crystal	space group	case	functional	result
trigonal ZrGe$_{2}$O$_{6}$	P$\bar{3}$1m, No. 162	temperature: 300, grain: 1	Boltzmann equation in r2SCAN	mean κ$_{lat}$ at T = 300 K obtained by solving the phonon Boltzmann equation with r2SCAN force constants 17.13 W/(m K); smallest principal value of the lattice thermal conductivity tensor at 300 K from the Boltzmann transport equation with r²SCAN 15.90 W/(m K); κ$_{ph}$ anisotropy ratio (max/min, 300 K, r2SCAN-BTE) 1.12; average frequency-normalised phonon linewidth at 300 K (Boltzmann transport, r2SCAN) 1.20 %; wave-like tunneling fraction of the lattice thermal conductivity at 300 K from the Boltzmann transport equation with r2SCAN 2.57 %; isotropically averaged lattice contribution to the thermal conductivity at 300 K for a crystallite size of 1 nm (Boltzmann equation, r2SCAN functional) 1.65 W/(m K)
CsGaSb₄	No. 62	temperature: 300	Boltzmann equation in r2SCAN+rVV10	mean κ$_{lat}$ at T = 300 K obtained by solving the phonon Boltzmann equation with r2SCAN force constants 1.69 W/(m K); smallest principal value of the lattice thermal conductivity tensor at 300 K from the Boltzmann transport equation with r²SCAN 0.76 W/(m K); κ$_{ph}$ anisotropy ratio (max/min, 300 K, r2SCAN-BTE) 4.56; average frequency-normalised phonon linewidth at 300 K (Boltzmann transport, r2SCAN) 0.98 %; wave-like tunneling fraction of the lattice thermal conductivity at 300 K from the Boltzmann transport equation with r2SCAN 4.38 %
tetragonal Rb$_{2}$CdZn$_{2}$Sn$_{2}$Sb$_{6}$	I$\bar{4}$2m, No. 121	temperature: 300	Boltzmann equation in r2SCAN	mean κ$_{lat}$ at T = 300 K obtained by solving the phonon Boltzmann equation with r2SCAN force constants 0.96 W/(m K); smallest principal value of the lattice thermal conductivity tensor at 300 K from the Boltzmann transport equation with r²SCAN 0.96 W/(m K); κ$_{ph}$ anisotropy ratio (max/min, 300 K, r2SCAN-BTE) 1.00; average frequency-normalised phonon linewidth at 300 K (Boltzmann transport, r2SCAN) 1.98 %; wave-like tunneling fraction of the lattice thermal conductivity at 300 K from the Boltzmann transport equation with r2SCAN 14.80 %
orthorhombic CdAsP	I2$_{1}$2$_{1}$2$_{1}$, No. 24	temperature: 300	Boltzmann equation in r2SCAN	mean κ$_{lat}$ at T = 300 K obtained by solving the phonon Boltzmann equation with r2SCAN force constants 4.24 W/(m K); smallest principal value of the lattice thermal conductivity tensor at 300 K from the Boltzmann transport equation with r²SCAN 3.29 W/(m K); κ$_{ph}$ anisotropy ratio (max/min, 300 K, r2SCAN-BTE) 1.70; average frequency-normalised phonon linewidth at 300 K (Boltzmann transport, r2SCAN) 1.56 %; wave-like tunneling fraction of the lattice thermal conductivity at 300 K from the Boltzmann transport equation with r2SCAN 1.82 %
monoclinic PtVB$_{5}$As$_{2}$P$_{4}$O$_{26}$	P2, No. 3	temperature: 300	Boltzmann equation in r2SCAN	mean κ$_{lat}$ at T = 300 K obtained by solving the phonon Boltzmann equation with r2SCAN force constants 10.96 W/(m K); lattice thermal conductivity along the least conductive direction at 300 K (r2SCAN) 3.89 W/(m K); r2SCAN anisotropy ratio (max/min) of the lattice thermal conductivity κ$_{L}$ at 300 K 3.8; r2SCAN average phonon linewidth-to-frequency ratio at 300 K 0.8 %; wave-like tunneling fraction of the lattice thermal conductivity at 300 K from the Boltzmann transport equation with r2SCAN 4.84 %
tetragonal zinc bismuth antimonide Zn$_{2}$BiSb$_{3}$	P4$_{1}$, No. 76	temperature: 300	Boltzmann equation in r2SCAN+rVV10	mean κ$_{lat}$ at T = 300 K obtained by solving the phonon Boltzmann equation with r2SCAN force constants 4.28 W/(m K); smallest principal value of the lattice thermal conductivity tensor at 300 K from the Boltzmann transport equation with r²SCAN 3.56 W/(m K); κ$_{ph}$ anisotropy ratio (max/min, 300 K, r2SCAN-BTE) 1.30; average frequency-normalised phonon linewidth at 300 K (Boltzmann transport, r2SCAN) 1.18 %; wave-like tunneling fraction of the lattice thermal conductivity at 300 K from the Boltzmann transport equation with r2SCAN 1.59 %
monoclinic PdGeO$_{4}$	P2/m, No. 10	temperature: 300	Boltzmann equation in r2SCAN	mean κ$_{lat}$ at T = 300 K obtained by solving the phonon Boltzmann equation with r2SCAN force constants 34.15 W/(m K); smallest principal value of the lattice thermal conductivity tensor at 300 K from the Boltzmann transport equation with r²SCAN 25.72 W/(m K); κ$_{ph}$ anisotropy ratio (max/min, 300 K, r2SCAN-BTE) 1.82; average frequency-normalised phonon linewidth at 300 K (Boltzmann transport, r2SCAN) 0.90 %; wave-like tunneling fraction of the lattice thermal conductivity at 300 K from the Boltzmann transport equation with r2SCAN 0.61 %
KSbO3	R-3	temperature: 300	Boltzmann equation in r2SCAN	mean κ$_{lat}$ at T = 300 K obtained by solving the phonon Boltzmann equation with r2SCAN force constants 6.37 W/(m K); lattice thermal conductivity along the least conductive direction at 300 K (r2SCAN) 2.75 W/(m K); r2SCAN anisotropy ratio (max/min) of the lattice thermal conductivity κ$_{L}$ at 300 K 3; r2SCAN average phonon linewidth-to-frequency ratio at 300 K 1.7 %; wave-like tunneling fraction of the lattice thermal conductivity at 300 K from the Boltzmann transport equation with r2SCAN 3.31 %